DFT results

| Formula | Space group | Theory | Result |
|---|---|---|---|
| ZnPdDy | P6̄2m | r²SCAN | unit cell volume (Z = 3) 173.4 Å³ |
| AlSe | Pnnm | PET-MAD-S 1.6 (machine-learned potential) | unit cell volume 211.6 Å³; number of atoms in the cell 8 |